r²SCAN predicts that Ti₆NbIn₅ in Cmmm, no. 65 has a field gradient Vzz (Nb) of 4.26 ×10²¹ V/m², a field gradient's asymmetry (Nb) of 0.05, a quadrupole coupling size (Nb) of 33.0 MHz and a highest NQR line (Nb) of 5.49 MHz.

r²SCAN gives Ti₄Cr₄Si₇ in I4/mmm, no. 139 a field gradient Vzz (Cr) of -2.54 ×10²¹ V/m², a field gradient's asymmetry (Cr) of 0.88, a quadrupole coupling size (Cr) of 9.22 MHz and a highest NQR line (Cr) of 5.17 MHz.